formula & space group & theory & 4d orbital population per Y atom (occupied states) & normalized first moment of the occupied Y 4d projected density of states about E$_{F}$ [eV] & 4d orbital population per Rh atom (occupied states) & normalized first moment of the occupied Rh 4d projected density of states about E$_{F}$ [eV] & 5d orbital population per Pt atom (occupied states) & normalized first moment of the occupied Pt 5d projected density of states about E$_{F}$ [eV] \\
\hline
Pt$_{2}$Rh$_{4}$Y$_{2}$B & #139 & DFT-r2SCAN & 2.1 & -2.81 & 8.3 & -2.32 & 8.9 & -3.59 \\